r2SCAN+rVV10 run on KNpS3 in Pm-3m finished: sizes of spin moments (with spin-orbit coupling, Np) = 2.10 μB, sizes of spin moments (with spin-orbit coupling, S) = 0.13 μB, net spin moment (with spin-orbit coupling) = 1.86 μB per formula unit
r2SCAN+U run on YBiFe6(BO3)8 in P2 finished: sizes of spin moments (with spin-orbit coupling, Fe) = 4.03 μB
DFT (r2SCAN) run on Pu2Au3Al4Si2 in Cmmm finished: sizes of spin moments (with spin-orbit coupling, Pu) = 4.76 μB